Simulation summary

According to GGA-PBEsol, CuLa2Pd2 (1 0 0) (Immm, no. 71) (4.5 Å thick film) (remark: doubtful) has an electronic density of states near the Fermi level (within about 0.2 eV) of 0.902 states/eV per atom.

According to HSE, FeSi2Zr2 (C2/m, no. 12) (-1.5% uniaxial strain parallel to [001]) has an electronic density of states near the Fermi level (within about 0.2 eV) of 0.262 states/eV per atom, a strain energy of 2.910 meV atom⁻¹ and a uniaxial tensile stress (negative in compression) of -4.117 GPa.

At the SCAN+rVV10 level, AlCTa2 MAX phase (+2.4% (10-10) biaxial strain) shows an electronic density of states near the Fermi level (within about 0.2 eV) of 0.318 states/eV per atom, a strain energy of 18.47 meV atom⁻¹ and a half-trace of the in-plane stress tensor (compression negative) of 8.568 GPa.

According to WC, Cr2Ru (Fd-3m, no. 227) has an electronic density of states near the Fermi level (within about 0.2 eV) of 0.773 states/eV per atom.

According to r²SCAN, BaIrSiO6 (P312) has an electronic density of states near the Fermi level (within about 0.2 eV) of 0.197 states/eV per atom and a largest local spin magnetic moment μ_spin of 1.266 μB.

At the GGA-PBEsol level, Al4PdPt2 (C2/m, no. 12) shows an electronic density of states near the Fermi level (within about 0.2 eV) of 0.362 states/eV per atom.

According to r²SCAN, PtSiZn2 (P63/mmc, no. 194) (remark: doubtful: the k-mesh, or the interpolation on it, may be too coarse) has an electronic density of states near the Fermi level (within about 0.2 eV) of 0.207 states/eV per atom.

At the optB88-vdW level, Hf3AlN2 (Immm) shows an electronic density of states near the Fermi level (within about 0.2 eV) of 0.290 states/eV per atom.

At the TM level, Hf2N4NbZr (Pmmm, no. 47) shows an electronic density of states near the Fermi level (within about 0.2 eV) of 0.340 states/eV per atom.

According to BEEF-vdW, Au5BiIn4 (P3m1, no. 156) has an electronic density of states near the Fermi level (within about 0.2 eV) of 0.401 states/eV per atom.

At the PBEsol+SOC level, C5CrSi2W2 (P3m1, no. 156) (lattice parameters set to W2HfSi2C5 values) shows an electronic density of states near the Fermi level (within about 0.2 eV) of 0.416 states/eV per atom, a largest local spin magnetic moment μ_spin of 1.774 μB and a maximum magnitude of the site-projected orbital moment of 0.031 μB.

At the GGA-PBEsol level, N2TiZr2 (1 0 0) (C2/m, no. 12) (9.2 Å thick film) shows an electronic density of states near the Fermi level (within about 0.2 eV) of 0.802 states/eV per atom.

According to GGA-PBEsol, Pd3W (I4/mmm, no. 139) (+2% uniaxial strain parallel to [110]) has an electronic density of states near the Fermi level (within about 0.2 eV) of 0.678 states/eV per atom, a mean Fermi velocity ⟨vF⟩ of 3.817 10⁵ m/s, a strain energy of 5.110 meV atom⁻¹ and a uniaxial tensile stress (negative in compression) of 5.353 GPa.

According to LAK, Ru9Ni (P-6m2) has an electronic density of states near the Fermi level (within about 0.2 eV) of 0.859 states/eV per atom.

At the LDA level, the (10-11) surface of Ta3In2Se6 (R32) (5.0 Å film) shows an electronic density of states near the Fermi level (within about 0.2 eV) of 0.380 states/eV per atom.

At the r²SCAN level, Ta3Ru (P4/mmm) shows an electronic density of states near the Fermi level (within about 0.2 eV) of 0.375 states/eV per atom, a mean Fermi velocity ⟨vF⟩ of 6.191 10⁵ m/s, a Voigt–Reuss–Hill shear modulus of 97.90 GPa, a Young's modulus (Voigt–Reuss–Hill average) of 258.5 GPa, an elastic stiffness constant C11 of 358.6 GPa and an elastic stiffness constant C12 of 207.4 GPa.

At the r²SCAN level, a (010) film of Ba2S3Y (ca. 13 Å thick, in the ordered crystal's own setting) shows an electronic density of states near the Fermi level (within about 0.2 eV) of 0.388 states/eV per atom.

At the GGA-PBEsol level, RuSiV (I4mm, no. 107) (lattice parameters set to MoRuSi values) shows an electronic density of states near the Fermi level (within about 0.2 eV) of 0.791 states/eV per atom, a mean Fermi velocity ⟨vF⟩ of 2.872 10⁵ m/s, a direction-averaged ωp of 4.055 eV, an ωp (basal plane) of 3.775 eV, a ħω_p,c of 4.565 eV and a product of resistivity and electron mean free path, averaged over directions of 11.07 10⁻¹⁶ Ω m².

According to HSE, WMoTaC3 (P-6) (on the lattice of WMoCrC3) has an electronic density of states near the Fermi level (within about 0.2 eV) of 0.241 states/eV per atom.

At the SOGGA level, CoIr2 (1 0 0) (C2/m, no. 12) (9.3 Å thick film) shows an electronic density of states near the Fermi level (within about 0.2 eV) of 1.432 states/eV per atom, a spin polarization P close to the Fermi level of -13.83 % and a largest local spin magnetic moment μ_spin of 1.621 μB.

According to LDA, Mn3Ni (Pm-3m, no. 221) (remark: doubtful) has an electronic density of states near the Fermi level (within about 0.2 eV) of 1.290 states/eV per atom and a mean Fermi velocity ⟨vF⟩ of 2.797 10⁵ m/s.

According to HSE03+SOC, IrPtTi (P63/mmc, no. 194) has an electronic density of states near the Fermi level (within about 0.2 eV) of 0.499 states/eV per atom.

At the WC level, Ge2Ni (C2/m, no. 12) shows an electronic density of states near the Fermi level (within about 0.2 eV) of 0.338 states/eV per atom.

At the SCAN level, Al3Cu2IrPt3 (Pmm2, no. 25) shows an electronic density of states near the Fermi level (within about 0.2 eV) of 0.425 states/eV per atom.